First-principles data

crystal & space group & functional & result \\
\hline
AlNi$_{3}$Sc$_{2}$ & P6$_{3}$/mmc, #194 & DFT (r2SCAN) & scandium 3d occupation number per atom 1.9; occupied Sc 3d band center relative to the Fermi level -2.16 eV; nickel 3d occupation number per atom 8.8; occupied Ni 3d band center relative to the Fermi level -2.18 eV; aluminum 3p occupation number per atom 2.7; occupied Al 3p band center relative to the Fermi level -3.12 eV \\
InPd$_{2}$Tm$_{2}$ & P4/mbm, #127 & DFT (r2SCAN) & thulium 5d occupation number per atom 2.0; occupied Tm 5d band center relative to the Fermi level -2.57 eV; palladium 4d occupation number per atom 9.3; occupied Pd 4d band center relative to the Fermi level -3.52 eV; indium 5s occupation number per atom 1.2; occupied In 5s band center relative to the Fermi level -5.75 eV \\
Ba$_{2}$Ge$_{4}$Pd$_{5}$ & Fmmm, #69 & DFT (r2SCAN) & germanium 4p occupation number per atom 3.0; occupied Ge 4p band center relative to the Fermi level -3.16 eV \\
Mg2Rh4Zn2B & I4/mmm & DFT (r2SCAN) & rhodium 4d occupation number per atom 8.6; occupied Rh 4d band center relative to the Fermi level -2.20 eV; zinc 3d occupation number per atom 9.9; occupied Zn 3d band center relative to the Fermi level -7.28 eV; boron 2p occupation number per atom 2.6; occupied B 2p band center relative to the Fermi level -4.61 eV \\
Sr2RhCu3As4 & P-4m2 & DFT (r2SCAN) & arsenic 4p occupation number per atom 4.1; occupied As 4p band center relative to the Fermi level -3.68 eV \\
CuGe$_{2}$Sc & Cmcm, #63 & DFT (r2SCAN) & germanium 4p occupation number per atom 3.1; occupied Ge 4p band center relative to the Fermi level -4.01 eV \\
Al$_{4}$BaTe$_{7}$ & Pmn2$_{1}$, #31 & r²SCAN+rVV10 & barium 5p occupation number per atom 6.0; occupied Ba 5p band center relative to the valence band maximum -13.56 eV; aluminum 3p occupation number per atom 1.8; tellurium 5s occupation number per atom 1.7; occupied Te 5s band center relative to the valence band maximum -10.60 eV; tellurium 5p occupation number per atom 4.5 \\
ReRh$_{2}$Ti$_{3}$ & P4/mmm, #123 & DFT (r2SCAN) & titanium 3d occupation number per atom 2.8; occupied Ti 3d band center relative to the Fermi level -2.72 eV; rhenium 5d occupation number per atom 6.1; occupied Re 5d band center relative to the Fermi level -2.63 eV; rhodium 4d occupation number per atom 8.3; occupied Rh 4d band center relative to the Fermi level -3.58 eV \\
Cr$_{4}$Si$_{5}$Ta$_{2}$ & Ibam, #72 & DFT (r2SCAN) & tantalum 5d occupation number per atom 4.2; occupied Ta 5d band center relative to the Fermi level -3.16 eV; chromium 3d occupation number per atom 5.4; occupied Cr 3d band center relative to the Fermi level -2.37 eV; silicon 3p occupation number per atom 2.8; occupied Si 3p band center relative to the Fermi level -4.56 eV \\
C12H12Br2CdN2O2 & P-1 & r²SCAN+rVV10 & carbon 2p occupation number per atom 2.7; occupied C 2p band center relative to the valence band maximum -5.10 eV; oxygen 2p occupation number per atom 4.4; occupied O 2p band center relative to the valence band maximum -4.75 eV; bromine 4p occupation number per atom 5.6; occupied Br 4p band center relative to the valence band maximum -1.13 eV \\
Ga$_{2}$La$_{2}$SrZn$_{2}$ & R-3m, #166 & DFT (r2SCAN) & gallium 4s occupation number per atom 1.4; occupied Ga 4s band center relative to the Fermi level -6.44 eV; gallium 4p occupation number per atom 3.0; occupied Ga 4p band center relative to the Fermi level -1.99 eV \\
La$_{2}$SnZn & P4/mmm, #123 & DFT (r2SCAN) & tin 5s occupation number per atom 1.4; occupied Sn 5s band center relative to the Fermi level -7.20 eV; tin 5p occupation number per atom 2.9; occupied Sn 5p band center relative to the Fermi level -1.80 eV \\
MnBr2Cl & Pnna & r²SCAN+U+rVV10 & manganese 3d occupation number per atom 5.1; occupied Mn 3d band center relative to the Fermi level -4.03 eV; bromine 4p occupation number per atom 5.3; occupied Br 4p band center relative to the Fermi level -2.29 eV; chlorine 3p occupation number per atom 5.5; occupied Cl 3p band center relative to the Fermi level -2.48 eV \\
Ca$_{3}$GaMg$_{2}$ & Cmmm, #65 & DFT (r2SCAN) & gallium 4s occupation number per atom 1.7; occupied Ga 4s band center relative to the Fermi level -5.71 eV; gallium 4p occupation number per atom 3.5; occupied Ga 4p band center relative to the Fermi level -1.24 eV \\
GeRhSi$_{2}$Sr & I4mm, #107 & DFT (r2SCAN) & rhodium 4d occupation number per atom 8.5; occupied Rh 4d band center relative to the Fermi level -3.12 eV; germanium 4s occupation number per atom 1.5; occupied Ge 4s band center relative to the Fermi level -8.48 eV; germanium 4p occupation number per atom 3.0; occupied Ge 4p band center relative to the Fermi level -3.18 eV \\
Al$_{20}$UV$_{2}$ & Fd-3m, #227 & DFT (r2SCAN) & uranium 6d occupation number per atom 3.2; occupied U 6d band center relative to the Fermi level -3.48 eV; uranium 5f occupation number per atom 3.2; occupied U 5f band center relative to the Fermi level -0.65 eV; vanadium 3d occupation number per atom 4.3; occupied V 3d band center relative to the Fermi level -2.14 eV \\
Ag$_{6}$AuGe & Amm2, #38 & DFT (r2SCAN) & silver 4d occupation number per atom 9.9; occupied Ag 4d band center relative to the Fermi level -4.88 eV; gold 5d occupation number per atom 9.7; occupied Au 5d band center relative to the Fermi level -4.56 eV; germanium 4s occupation number per atom 1.8; occupied Ge 4s band center relative to the Fermi level -8.30 eV \\
Cu$_{4}$DyMnP$_{3}$ & Pnma, #62 & DFT (r2SCAN) & dysprosium 5d occupation number per atom 2.4; manganese 3d occupation number per atom 5.6; occupied Mn 3d band center relative to the Fermi level -3.53 eV; copper 3d occupation number per atom 9.7; occupied Cu 3d band center relative to the Fermi level -3.94 eV; phosphorus 3p occupation number per atom 4.2 \\
Mg$_{2}$O$_{6}$TaV & R3, #146 & r²SCAN+U & tantalum 5d occupation number per atom 2.3; occupied Ta 5d band center relative to the valence band maximum -5.66 eV; vanadium 3d occupation number per atom 3.1; occupied V 3d band center relative to the valence band maximum -2.25 eV; oxygen 2p occupation number per atom 5.1; occupied O 2p band center relative to the valence band maximum -4.10 eV \\
BPt$_{6}$Y$_{2}$ & P-3m1, #164 & DFT (r2SCAN) & yttrium 4d occupation number per atom 2.1; occupied Y 4d band center relative to the Fermi level -3.51 eV; platinum 5d occupation number per atom 9.0; occupied Pt 5d band center relative to the Fermi level -3.50 eV; boron 2p occupation number per atom 2.5; occupied B 2p band center relative to the Fermi level -5.86 eV \\
NiPdTe & Pnma & DFT (r2SCAN) & tellurium 5p occupation number per atom 4.2; occupied Te 5p band center relative to the Fermi level -5.11 eV \\
AlSr$_{2}$ & I4/mmm, #139 & DFT (r2SCAN) & aluminum 3p occupation number per atom 3.0; occupied Al 3p band center relative to the Fermi level -1.11 eV \\
Co$_{2}$MgNb & P4/mmm, #123 & DFT (r2SCAN) & niobium 4d occupation number per atom 4.5; occupied Nb 4d band center relative to the Fermi level -2.90 eV; cobalt 3d occupation number per atom 7.9; occupied Co 3d band center relative to the Fermi level -2.22 eV \\
F$_{6}$HgKRb & P3m1, #156 & DFT (r2SCAN) & fluorine 2p occupation number per atom 5.6; occupied F 2p band center relative to the valence band maximum -1.76 eV \\